DFT results

1. InGeTe (R3̄m, no. 166): rVV10 (remark: without LO-TO splitting) top zone-centre optical mode 228 1/cm